MoGe₂ (space group P6₂22, no. 180), +0.75% biaxial strain in the (0001) plane
functional: PBEsol+DMFT
electronic heat capacity coefficient γ: 1.131 mJ/(mol K²)

Ta₂MoSi₆ (space group C222, no. 21)
functional: PET-OMAD-S (machine-learned potential)
lowest optical phonon at the zone centre (negative if imaginary): 129.3 cm⁻¹
mean linear thermal expansion coefficient at 300 K: 7.906 10⁻⁶/K
mean Grüneisen parameter at 300 K: 1.680
heat capacity at constant pressure at 300 K: 197.91 J/(mol K)
entropy at 298.15 K: 207.63 J/(mol K)

PtGe₄ (space group Ccce, no. 68)
functional: r2SCAN meta-GGA
energy above hull: 163 meV/atom
cohesive energy: 4.28 eV/atom
states at Fermi level: 0.16 per eV per atom
unenhanced Sommerfeld coefficient: 1.90 mJ/(mol K²)
density: 9.07 g/cm³
formation energy with spin-orbit coupling: -0.037 eV/atom

V₃Fe₂N (space group P4₁32, no. 213)
functional: r2SCAN meta-GGA
energy above hull: 139 meV/atom
cohesive energy: 5.16 eV/atom
states at Fermi level: 0.59 per eV per atom
unenhanced Sommerfeld coefficient: 8.40 mJ/(mol K²)
density: 6.90 g/cm³

Sr2NiSn3 (space group Fmmm)
functional: r2SCAN meta-GGA
energy above hull: 70 meV/atom
cohesive energy: 3.55 eV/atom
states at Fermi level: 0.48 per eV per atom
unenhanced Sommerfeld coefficient: 6.78 mJ/(mol K²)
density: 5.58 g/cm³
formation energy with spin-orbit coupling: -0.543 eV/atom

Sr₂GaAl₂ (space group C2/m, no. 12)
functional: r2SCAN meta-GGA
energy above hull: 49 meV/atom
cohesive energy: 3.07 eV/atom
states at Fermi level: 0.49 per eV per atom
unenhanced Sommerfeld coefficient: 5.70 mJ/(mol K²)
density: 3.40 g/cm³

SrAgScSe2S (space group Cmcm)
functional: r2SCAN meta-GGA
isochoric heat capacity (50 K): 59.4 J/(mol K)
isochoric heat capacity (100 K): 106.8 J/(mol K)
isochoric heat capacity (200 K): 135.6 J/(mol K)
isochoric heat capacity (298 K): 142.8 J/(mol K)
isochoric heat capacity (600 K): 148.2 J/(mol K)
isochoric heat capacity (1000 K): 148.8 J/(mol K)

Ti₂ZnN MAX phase, +1% biaxial strain in the (0001) plane
functional: PBEsol+DMFT
electronic heat capacity coefficient γ: 5.060 mJ/(mol K²)

ZrPtNiZn (space group I-4m2, no. 119)
functional: PBEsol+DMFT
electronic heat capacity coefficient γ: 7.144 mJ/(mol K²)

ThPu₂N₄ (space group Cmcm, no. 63)
functional: r2SCAN meta-GGA
energy above hull: 3 meV/atom
cohesive energy: 6.07 eV/atom
states at Fermi level: 0.13 per eV per atom
unenhanced Sommerfeld coefficient: 2.10 mJ/(mol K²)
density: 12.05 g/cm³
formation energy with spin-orbit coupling: -1.597 eV/atom

MoGeP (space group P4/nmm, no. 129)
functional: PBEsol+DMFT
electronic heat capacity coefficient γ: 6.279 mJ/(mol K²)

Y₆ZnTe₃Se₂ (space group C2/m, no. 12)
functional: r2SCAN+rVV10
energy above hull: 0.0 meV/atom
cohesive energy: 4.96 eV/atom
states at Fermi level: 0.35 per eV per atom
unenhanced Sommerfeld coefficient: 10.0 mJ/(mol K²)
density: 5.91 g/cm³
formation energy with spin-orbit coupling: -1.568 eV/atom

Pd₆AuBi₃ (space group C2/m, no. 12)
functional: r2SCAN meta-GGA
energy above hull: 92 meV/atom
cohesive energy: 3.64 eV/atom
states at Fermi level: 0.54 per eV per atom
unenhanced Sommerfeld coefficient: 12.8 mJ/(mol K²)
density: 12.24 g/cm³
formation energy with spin-orbit coupling: -0.093 eV/atom

CoS2 (space group P-3m1), double counting: fixed, kelvin: 600
functional: PBEsol+DMFT at 600 K with a fixed double counting, paramagnetic
paramagnet's gap by DMFT: 0.0 eV
mass enhancement by DMFT: 1.20
electronic heat capacity coefficient γ by DMFT, per formula unit: 6.6 mJ/(mol K²)
paramagnet's largest lasting local moment along one axis by DMFT: 0.10 μB
largest instantaneous local moment along one axis by DMFT: 1.36 μB
experiment: CoS2 (Pa-3): band gap = 0 eV (a metal, no gap); CoS2 (pyrite, Pa-3): Sommerfeld coefficient = 21 mJ/(mol K²) (single crystal)

NbMo (space group Cmmm, no. 65)
functional: PET-OMAD-S (machine-learned potential)
lowest optical phonon at the zone centre (negative if imaginary): 173.8 cm⁻¹
mean linear thermal expansion coefficient at 300 K: 6.009 10⁻⁶/K
mean Grüneisen parameter at 300 K: 1.529
heat capacity at constant pressure at 300 K: 47.24 J/(mol K)
entropy at 298.15 K: 61.44 J/(mol K)

La₃GeSe₆ (space group Cmc2₁, no. 36)
functional: r2SCAN+rVV10
energy above hull: 91 meV/atom
cohesive energy: 5.06 eV/atom
states at Fermi level: 0.38 per eV per atom
unenhanced Sommerfeld coefficient: 8.9 mJ/(mol K²)
density: 5.40 g/cm³

LaPd₂SnAs (space group P4/nmm, no. 129)
functional: r2SCAN meta-GGA
energy above hull: 124 meV/atom
cohesive energy: 4.58 eV/atom
states at Fermi level: 0.57 per eV per atom
unenhanced Sommerfeld coefficient: 6.75 mJ/(mol K²)
density: 8.44 g/cm³
formation energy with spin-orbit coupling: -0.925 eV/atom

Ni₂As (space group P4/nmm, no. 129), on the lattice of Cu2As
functional: PBEsol+DMFT
electronic heat capacity coefficient γ: 11.640 mJ/(mol K²)

Gd(SeO3)Cl (space group Pnma)
functional: r2SCAN meta-GGA
isochoric heat capacity (50 K): 37.2 J/(mol K)
isochoric heat capacity (100 K): 71.4 J/(mol K)
isochoric heat capacity (200 K): 105.0 J/(mol K)
isochoric heat capacity (298 K): 121.8 J/(mol K)
isochoric heat capacity (600 K): 140.4 J/(mol K)
isochoric heat capacity (1000 K): 145.8 J/(mol K)

LaFe₁₂B₆ (space group R-3m, no. 166)
functional: r2SCAN meta-GGA
energy above hull: 78 meV/atom
cohesive energy: 5.27 eV/atom
states at Fermi level: 0.61 per eV per atom
unenhanced Sommerfeld coefficient: 27.4 mJ/(mol K²)
density: 7.13 g/cm³

D022 VNi₃ (space group I4/mmm, no. 139)
functional: PBEsol+DMFT
electronic heat capacity coefficient γ: 7.620 mJ/(mol K²)

(O₂)Zn₂F₆ (space group P2/c, no. 13)
functional: r2SCAN+rVV10
energy above hull: 97 meV/atom
cohesive energy: 2.96 eV/atom
states at Fermi level: 0.13 per eV per atom
unenhanced Sommerfeld coefficient: 3.1 mJ/(mol K²)
density: 3.35 g/cm³

Mg₂NiTa₂O₈ (space group C2/c, no. 15)
functional: r2SCAN+U
vibrational entropy (50 K): 12 J/(mol K)
vibrational entropy (100 K): 49 J/(mol K)
vibrational entropy (200 K): 142 J/(mol K)
vibrational entropy (298 K): 228 J/(mol K)
vibrational entropy (600 K): 419 J/(mol K)
vibrational entropy (1000 K): 576 J/(mol K)

Mn₃TiO₈ (space group P6₃mc, no. 186)
functional: r2SCAN+U
isochoric heat capacity (50 K): 12 J/(mol K)
isochoric heat capacity (100 K): 53 J/(mol K)
isochoric heat capacity (200 K): 148 J/(mol K)
isochoric heat capacity (298 K): 208 J/(mol K)
isochoric heat capacity (600 K): 271 J/(mol K)
isochoric heat capacity (1000 K): 289 J/(mol K)